formula	symmetry	system	theory	remark	result	measured
V5Fe3	Cmmm	-	PBEsol	-	volume 11.6 Å^3/atom	-
Bi2O2(SO3)	P1	-	r²SCAN shifted to the HSE06 gap+SOC	-	photon energy at which the direct absorption coefficient reaches 1 μm⁻¹ 3.30 eV; computed absorption onset energy minus bandgap 0.71 eV; photon energy at which the direct absorption coefficient reaches 10 μm⁻¹ 3.51 eV; direct absorption coefficient at 589 nm 0.00 per μm; η_max of an ideal 0.5 μm thick solar cell (direct transitions only) 1.7 %	-
MnO(SO4)	Pnma	-	r²SCAN+U	-	mean Bader basin volume V_Bader of Mn 6.7 Å3; mean Bader basin volume V_Bader of S 3.4 Å3; mean Bader basin volume V_Bader of O 13.2 Å3	-
SrCuAs2	Cmcm	-	r2SCAN	metallic, and in good metals electrons carry most of the heat	bulk/shear modulus ratio 2.33; longitudinal wave speed c_L 4.30 km/s; transverse speed of sound 2.25 km/s; Debye velocity 2.51 km/s; Debye temperature (Θ_D) 270 K; theoretical minimum κ_L 0.64 W/m·K	-
C10H11Cl2N3Pd	P-1	-	r²SCAN+rVV10	-	average Bader charge of Pd 0.66 e; average Bader charge of C 0.34 e; average Bader charge of N -1.31 e; average Bader charge of H 0.10 e; average Bader charge of Cl -0.62 e	-
Zr2PdN	R3m	-	r²SCAN+rVV10	-	density of electronic states g(E) within roughly 0.2 eV on either side of the Fermi level 0.669 states/eV per atom; Fermi velocity averaged over the Fermi surface 2.863 10⁵ m/s	-
Rb2Hg3S4	Ibam	Hg on S's site	r²SCAN+rVV10 with HSE06 band edges	further charges may be stable	(2+/0) CTL above the VBM 1.53 eV; (2+/0) CTL below the CBM 1.19 eV; (0/2-) CTL above the VBM 2.21 eV; (0/2-) CTL below the CBM 0.51 eV; (2-/4-) CTL above the VBM 2.70 eV; (2-/4-) CTL below the CBM 0.03 eV	-
In3SeS3	R3m	-	PBEsol	-	magnetic moment per atom 0.00 μ_B/atom	-
SiO2(101) [P41212] grown on chalcopyrite CuBS2(103), lattice match 2	-	-	r²SCAN+rVV10	-	smallest cross-interface atomic separation 1.39 Å	-
C15H12N2O4	P-1	-	r²SCAN+rVV10 shifted to the HSE06 gap	-	photon energy at which the direct absorption coefficient reaches 1 μm⁻¹ 2.82 eV; computed absorption onset energy minus bandgap 0.02 eV; photon energy at which the direct absorption coefficient reaches 10 μm⁻¹ 3.63 eV; direct absorption coefficient at 589 nm 0.00 per μm; η_max of an ideal 0.5 μm thick solar cell (direct transitions only) 5.2 %	-
Sr2Al7Sn	P-4m2	-	r2SCAN	-	reflectance at a wavelength of 450 nm 67 %; reflectance at a wavelength of 550 nm 62 %; reflectance at a wavelength of 633 nm 61 %; reflectance at a wavelength of 650 nm 61 %	-
TlNbF6	Fm-3m	-	r2SCAN	-	electronic band gap at the r2SCAN level without SOC 4.61 eV	-
Ba3Mg2Zn4	C2/m	-	r2SCAN	-	Ba 5p electron count per atom (filled states) 6.0; barium 5p band centre (filled states only, Fermi level at zero) -14.11 eV; Zn 3d electron count per atom (filled states) 10; zinc 3d band centre (filled states only, Fermi level at zero) -7.32 eV	-
Fe7Ni3	C2/m	+1% [001] uniaxial strain	HISS	-	density of electronic states g(E) within roughly 0.2 eV on either side of the Fermi level 0.264 states/eV per atom; near-E_F spin polarization -21.90 %; largest single-site spin moment (m_max) 3.113 Bohr magnetons	-
Sc2S	P-3m1	+2.4% uniaxial strain along [1-100]	PET-MAD-S 1.6 (machine-learned potential)	-	lowest ω_opt(Γ) (< 0 if imaginary) 179.2 cm⁻¹	-
Y2ZnIn	P4/mmm	-	RPA@r²SCAN	-	ΔE_f -0.49 eV atom⁻¹	-
HoAsO4	I41/amd	interstitial O	r²SCAN with HSE06 band edges	4f levels left out	(-/2-) CTL above the VBM 3.44 eV; (-/2-) CTL below the CBM 2.63 eV	-
TiMnIrSn	F-43m	(110) surface, 4.4 Å film	r2SCAN	doubtful	largest single-site spin moment (m_max) 3.901 Bohr magnetons	-
RbYTe2	P63/mmc	-	HSE06+SOC	-	intrinsic charge-carrier density (n_i, 900 K) 2.2e+15 cm⁻³	-
rock-salt PbSe	Fm-3m	at 4 GPa	rVV10	-	computed direct band gap 0.168 eV	PbSe (rocksalt, Fm-3m) at ambient pressure: smallest direct gap = 0.29 eV (300 K)
U2Pu3O10	C2/m	-	r²SCAN+U	-	shortest U–O distance 2.34 Å; shortest Pu–O distance 2.35 Å	-
Ru2PdNiSiGe3	Pm	-	r2SCAN	-	density 8.795 g/cm^3; mean nearest-neighbour distance 2.419 Å	-
ordered Mg0.2Zn0.8Se0.2Te0.8	Imm2	+2.4% [001] uniaxial strain	PBEsol	-	lowest ω_opt(Γ) (< 0 if imaginary) 35.51 cm⁻¹	-
ordered AgInSe1.5S0.5(110)	C2	terminated by Ag over Se, Ag and Se, from the bulk band edges	HSE06	-	CBM depth below vacuum 4.79 eV	-